formula  space group  theory  result
HfTaNbN₃  #44  PBE  unit cell volume (12 atoms) 133.7 Å³; volume per atom 11.15 Å³
Ta2VSi2Ge  Cmmm  r2SCAN+rVV10  unit cell volume 179.6 Å³; number of atoms in the cell 12
VWB2  Amm2  r2SCAN  unit cell volume (8 atoms) 77.28 Å³; volume per atom 9.660 Å³
RaPdI₆  #166  PBEsol  unit cell volume (hexagonal axes) 889.7 Å³; number of formula units Z 3
NiGaO3  R-3  PET-OMat-S (machine-learned potential)  unit cell volume (hexagonal axes) 295.5 Å³; number of formula units Z 6
EuSi2  I41/amd  PBE  unit cell volume (Z = 4) 246.6 Å³
B1 americium phosphide  -  MS-B86bl  unit cell volume 183.3 Å³; number of formula units Z 4; volume per atom 22.91 Å³
AuCu3-type YbIn₃  -  LDA  unit cell volume 90.48 Å³; number of atoms in the cell 4; volume per atom 22.62 Å³
B3 zinc(II) oxide  -  PBE  unit cell volume (8 atoms) 98.46 Å³; volume per atom 12.31 Å³
ZrRh5P  P4/mmm  r2SCAN  unit cell volume 102.9 Å³; number of formula units Z 1
NbCrP₃  #36  r2SCAN+rVV10  unit cell volume 294.2 Å³; number of formula units Z 4
Ru₄AlSi₃  #123  r2SCAN  unit cell volume (Z = 1) 99.68 Å³